Calculated properties

r2SCAN meta-GGA run on Ba3Zn2Sn2 (C2/m, no. 12) finished: shear modulus = 13.2 GPa, Young's modulus = 34.3 GPa, Poisson ratio = 0.30, density = 5.27 g/cm³, hydrostatic bulk modulus = 28.3 GPa, universal anisotropy index = 0.87
DFT (PBEsol) run on infinite-layer CaFeO2 (P4/mmm, no. 123), keeping the CaCuO2 lattice finished: lowest optical phonon at the zone centre (negative if imaginary) = 198.6 cm⁻¹
r2SCAN meta-GGA run on IrIn2 (Fm-3m, no. 225) finished: formation energy = -0.29 eV per atom
r2SCAN with HSE06 band edges run on Y3AlO6 (Cmc21), O vacancy, site 8b at 0.16 0.02 0.27 finished: zero phonon line (hole capture at charge +1) = 3.36 eV, mean phonon energy (hole capture at charge +1) = 48 meV, emission peak if radiative (hole capture at charge +1) = 2.23 eV
mBEEF run on TiMoCN (P-3m1, no. 164), substitutional tin impurity at the titanium site (next to 6 N), substitution level 1/8 finished: density of states within about 0.4 eV of the Fermi level = 0.414 states/eV per atom
DFT (PBEsol) run on Al3NAs2 (I-4m2), +1.5% uniaxial strain along [110] finished: energy relative to the unstrained cell = 1.439 meV/atom, uniaxial stress, positive in tension = 1.778 GPa
HSE06 hybrid DFT run on Ba3InP3 (Pnma, no. 62) finished: calculated band gap = 1.20 eV
r2SCAN with spin–orbit coupling run on Ba3Sn2 (P43212, no. 96) (remark: The undoped crystal's own electrons and holes change the coefficient by 10 μV/K or more up to 10¹⁹ per cm³ at 600 K and up to 10²⁰ at 900 K, and the second set's often at heavier doping and lower temperature too. Those values, of which some even have their sign reversed, hang on the gap, and on giving electrons and holes the same relaxation time. r2SCAN usually makes a gap too narrow. HSE06 gives these bands a gap of 0.71 eV) finished: undoped Seebeck coefficient with scattering by density of states (300 K) = -616 μV/K, undoped Seebeck coefficient with scattering by density of states (600 K) = -328 μV/K, undoped Seebeck coefficient with scattering by density of states (900 K) = -203 μV/K